Calculated properties

## GaInP2S8 in No. 16
r2SCAN+rVV10 results
remark: elastically unstable
elastic constant (C44): 1.7 GPa
elastic constant (C55): 5.4 GPa
elastic constant (C66): -0.9 GPa

## MoVZnO4 in No. 15
r2SCAN+U results
elastic constant (C46): -0.2 GPa

## Al4NiCoSc2 in No. 38
r²SCAN results
elastic constant (C44): 61.1 GPa
elastic constant (C55): 76.7 GPa
elastic constant (C66): 116 GPa

## CaSb2S4 in No. 5
r2SCAN+rVV10 and r2SCAN results
elastic constant (C44): 1.4 GPa
elastic constant (C55): 25.5 GPa
elastic constant (C66): 5.3 GPa
elastic constant (C15): 1.8 GPa
elastic constant (C25): 0.5 GPa
elastic constant (C35): 2.4 GPa